Computed values

* monoclinic V6C5 in C2/m, element: V: a learned potential, harmonic, on a structure that the potential relaxed and DFT didn't ω_upper/ω_lower of the lowest phonon gap (MLIP, 1 if none) 1.43, zero-point vibrational energy (ZPVE) from a machine-learning interatomic potential 85.7 meV per atom, S_vib (298 K, MLIP) 141 J/(mol K), centroid of the V partial VDOS from a machine-learned force field (MLFF) 304 cm⁻¹, 1D u_rms (V, 298 K, ML potential) 0.049 Å
* Zn3Y2Ca2 in R-3m: r2SCAN meta-GGA energy above the convex hull 76 meV per atom, atomization energy per atom 2.63 eV per atom, N(E_F) 0.46 per eV per atom, bare linear specific-heat coefficient γ_b 7.56 mJ/(mol K²), calculated density 4.12 g cm⁻³
* InIrZr6 in R-3: r2SCAN meta-GGA energy above the convex hull 66 meV per atom, atomization energy per atom 5.83 eV per atom, N(E_F) 1.02 per eV per atom, bare linear specific-heat coefficient γ_b 19.36 mJ/(mol K²), calculated density 8.27 g cm⁻³, formation energy E_f calculated with spin–orbit coupling (SOC) -0.372 eV per atom
* Ga6LaCa5 in Cmmm: r2SCAN meta-GGA energy above the convex hull 74 meV per atom, atomization energy per atom 3.12 eV per atom, N(E_F) 0.48 per eV per atom, bare linear specific-heat coefficient γ_b 13.6 mJ/(mol K²), calculated density 4.23 g cm⁻³
* MgAg4F7 in C2/m: r2SCAN meta-GGA energy above the convex hull 46 meV per atom, atomization energy per atom 3.45 eV per atom, N(E_F) 0.37 per eV per atom, bare linear specific-heat coefficient γ_b 10.4 mJ/(mol K²), calculated density 6.17 g cm⁻³
* Hf2Ir2Co2SnAl in P-4m2: PBEsol+DMFT electronic heat capacity coefficient 50.104 mJ/(mol K²)
* a-Ti70Zr22Cu8 (at.%): r2SCAN meta-GGA (remark: a learned potential made the glass) S_vib at T = 300 K 4.03 k_B per atom, zero point energy E_ZP 31.6 meV per atom
* WHf2Si2 in P4/mbm: r2SCAN meta-GGA energy above the convex hull 0.0 meV per atom, atomization energy per atom 6.75 eV per atom, N(E_F) 0.25 per eV per atom, bare linear specific-heat coefficient γ_b 2.90 mJ/(mol K²), calculated density 12.01 g cm⁻³, formation energy E_f calculated with spin–orbit coupling (SOC) -0.750 eV per atom
* CuPd12La4 in Im-3m: r2SCAN meta-GGA energy above the convex hull 0.0 meV per atom, atomization energy per atom 4.84 eV per atom, N(E_F) 0.22 per eV per atom, bare linear specific-heat coefficient γ_b 9.0 mJ/(mol K²), calculated density 10.01 g cm⁻³
* Ba3P4O13 in P-1: r2SCAN meta-GGA phonon entropy at 50 K 48 J/(mol K), phonon entropy at 100 K 136 J/(mol K), phonon entropy at 200 K 288 J/(mol K), phonon entropy at 298 K 410 J/(mol K), phonon entropy at 600 K 680 J/(mol K), phonon entropy at 1000 K 912 J/(mol K)
* ZrNb2Al5 in I4/mmm: r2SCAN meta-GGA energy above the convex hull 43 meV per atom, atomization energy per atom 5.02 eV per atom, N(E_F) 0.39 per eV per atom, bare linear specific-heat coefficient γ_b 7.44 mJ/(mol K²), calculated density 5.05 g cm⁻³
* InCuTh in F-43m: r2SCAN meta-GGA energy above the convex hull 0.0 meV per atom, atomization energy per atom 4.47 eV per atom, N(E_F) 0.10 per eV per atom, bare linear specific-heat coefficient γ_b 0.72 mJ/(mol K²), calculated density 9.25 g cm⁻³, formation energy E_f calculated with spin–orbit coupling (SOC) -0.403 eV per atom